Q: What does r²SCAN give for GaZn2Ca3 [P4/mmm]?
A: The modulus of rigidity is 27.3 GPa, the E is 66.3 GPa, the Poisson coefficient is 0.21, the density is 3.64 g/cc, the K is 38.6 GPa and the universal elastic anisotropy index is 0.86.

Q: What does r²SCAN give for SnAg3Ca4 [R-3m]?
A: The minimum Ca–Ag interatomic distance is 3.18 angstrom and the minimum Ca–Sn interatomic distance is 3.23 angstrom.

Task: estimate the r²SCAN result for SrAg2SiSe2S2 [C2] (remark: signs depend on the cell's orientation).
Answer: piezoelectric constant d34 -16.5 pC/N and piezoelectric constant d36 14.2 pC/N

Q: What does r²SCAN give for TaNi3 in contact with 4H-SiC(0001)?
A: The interfacial energy is 1.55 J m⁻².

Task: estimate the r²SCAN+rVV10 result for RhSr2As2 [C2/m].
Answer: imaginary part of the interband dielectric function at 3 eV 7.1 and imaginary part of the interband dielectric function at 5 eV 6.4

Q: What does r²SCAN give for IrY4Ge8 [Pmm2]?
A: The volume-normalized absorption cross section of a small nanosphere in water (400–700 nm) is 16 μm²/μm³ and the volume-normalized absorption cross section of a small nanosphere in water (700–1350 nm) is 6.8 μm²/μm³.

Q: What does r²SCAN give for Zn2Rh3Cr [Cmmm]?
A: The minimum Cr–Rh interatomic distance is 2.57 angstrom and the minimum Rh–Zn interatomic distance is 2.58 angstrom.

Task: estimate the HSE06 result for a neutral Si-on-Ni antisite (next to 1 Si and 7 V) in V3CoNi2Si3 [P3m1] (36-atom cell, from the pure elements) (remark: doubtful: it includes the strain energy of another functional's geometry).
Answer: defect formation enthalpy ΔH_f -1.45 eV

Task: estimate the r²SCAN+U result for UMn2CeO8 [I-4].
Answer: magnetic ordering (Curie) temperature 54 K, T_MFA 64 K, Weiss constant θ 64 K, magnon bandwidth 13 meV, spin wave stiffness D 50 meV Å² and exchange stiffness 1.1 pJ/m

Q: What does r²SCAN give for CoMoTi2 [Fm-3m]?
A: The K_0 is 171 GPa.

Task: estimate the r²SCAN result for Zn2LuNaF8 [I422].
Answer: in-plane electron effective mass m*_ab 0.57 mₑ and c-axis electron effective mass 0.54 mₑ

Task: estimate the r²SCAN result for Zr4C3P [P63/mmc].
Answer: free-carrier plasma frequency 3.72 eV, r.m.s. Fermi speed 6.43 ×10⁵ m/s, ρ·λ 22.9 ×10⁻¹⁶ Ω m², lowest Drude plasma frequency 1.60 eV, highest plasma frequency ω_p in any direction 4.41 eV and figure of merit ρλ along the optimal transport axis 16.2 ×10⁻¹⁶ Ω m²

Task: estimate the r²SCAN+rVV10 result for ordered Ba0.2Ca0.8Se [C2/m] (T/K = 600).
Answer: third-order force as a percentage of the second-order force for classical thermal displacements 25, percent 4-phonon contribution to τ⁻¹ of heat-carrying phonons 13 and percentage of lattice thermal conductivity from wave-like tunnelling 11

Q: What does r²SCAN give for ordered YHf0.5Zr0.5P2 [P2/m]?
A: The minimum Hf–P interatomic distance is 2.65 angstrom, the minimum Zr–P interatomic distance is 2.67 angstrom and the minimum Y–P interatomic distance is 2.78 angstrom.

Task: estimate the r²SCAN+rVV10 result for BaSr2In2Sb4 [C2/m].
Answer: occupied Sb 5s band centre relative to E_F -9.13 eV, n(Sb 5p) per atom summed over filled states 4.2 and occupied Sb 5p band centre relative to E_F -2.33 eV

Task: estimate the r²SCAN+rVV10 result for CuC4N10H10Br2 [P-1].
Answer: elastic constant C24 -1.8 GPa, elastic constant C25 4.7 GPa, elastic constant C26 -6.8 GPa, elastic constant C34 -8.5 GPa, elastic constant C35 -5.4 GPa and elastic constant C36 2.9 GPa

Q: What does r²SCAN give for HfZr2RhAu2Al3 [Amm2]?
A: The position of the reflectivity dip is 520 nm and the R at the reflectance dip is 47 %.

Q: What does r²SCAN give for RuRbCsO4 [P21/m]?
A: The magnetic moment is 0.00 μB/atom.

Task: estimate the r²SCAN + SOC result for MgBr2·6H2O [C2/m].
Answer: magnitude of the valence-band spin splitting 0.00 meV, α (VB spin splitting) 0.00 eV Å, spin-orbit-induced spin splitting in the conduction band 0.00 meV and spin-splitting coefficient α_CB 0.00 eV Å

Q: What does r²SCAN give for Zr2WZn [P4/mmm]?
A: The D(E_F) is 0.83 per eV per atom.

Task: estimate the r²SCAN result for Pt3BaGe2 [C2/m].
Answer: free-carrier plasma frequency 3.39 eV, r.m.s. Fermi speed 4.50 ×10⁵ m/s, ρ·λ 21.6 ×10⁻¹⁶ Ω m², lowest Drude plasma frequency 1.93 eV, highest plasma frequency ω_p in any direction 4.22 eV and figure of merit ρλ along the optimal transport axis 14.7 ×10⁻¹⁶ Ω m²

Task: estimate the r²SCAN + SOC result for Cd3AsCl3 [Pnma].
Answer: magnitude of the valence-band spin splitting 0.00 meV, α (VB spin splitting) 0.00 eV Å, spin-orbit-induced spin splitting in the conduction band 0.00 meV and spin-splitting coefficient α_CB 0.00 eV Å

Q: What does r²SCAN give for Cs3AsO4 [Pnma]?
A: The c-axis electron effective mass is 0.45 mₑ, the effective mass of electrons along the crystallographic b axis is 0.45 mₑ and the electron effective mass along the a axis is 0.46 mₑ.

Q: What does r²SCAN give for RhRu3La2Si4 [P-4m2]?
A: The free-carrier plasma frequency is 3.88 eV, the r.m.s. Fermi speed is 4.90 ×10⁵ m/s, the ρ·λ is 18.0 ×10⁻¹⁶ Ω m², the lowest Drude plasma frequency is 3.14 eV, the highest plasma frequency ω_p in any direction is 5.05 eV and the figure of merit ρλ along the optimal transport axis is 12.5 ×10⁻¹⁶ Ω m².